Computed values

Crystal & Space group & Method & d$_{NN}$(Fe–Rh) [Å] & Shortest Ni–Ni distance [Å] \\
\hline
FeNi$_{2}$Rh & No. 123 & DFT (r2SCAN) & 2.54 & 2.54 \\